{"formula": "MnAl6Ge2", "sg": "P-62m, #189", "xc": "OFR2", "volume of the unit cell (9 atoms) [Å³]": 141.3, "volume per atom [Å³]": 15.70}
{"formula": "Mg2ZnAs2", "sg": "P3m1", "xc": "r²SCAN", "cell volume (Z = 1) [Å³]": 99.82}
{"formula": "ZrNi2Hg3", "sg": "P6/mmm, #191", "xc": "LDA", "unit cell volume [Å³]": 102.2, "number of formula units Z": 1}
{"formula": "FeCu2Al2In2", "sg": "F222, #22", "xc": "PET-OMat-S (machine-learned potential)", "volume of the unit cell (Z = 4) [Å³]": 458.8, "volume per atom [Å³]": 16.38}
{"formula": "V2MoCr", "sg": "Immm", "xc": "PET-OMat-S (machine-learned potential)", "cell volume V [Å³]": 107.6, "number of formula units Z": 2}
{"formula": "ScZrO", "sg": "P4/nmm, #129", "xc": "HSE06", "unit cell volume [Å³]": 91.16, "number of formula units Z": 2}
{"formula": "ordered PbTe0.75S0.25", "sg": "P4/mmm, #123", "xc": "r²SCAN+rVV10", "cell volume (8 atoms) [Å³]": 258.8, "volume per atom [Å³]": 32.35}
{"formula": "Al6W3O16", "sg": "P-1", "xc": "r²SCAN+U", "volume of the unit cell [Å³]": 508.0, "number of formula units Z": 2}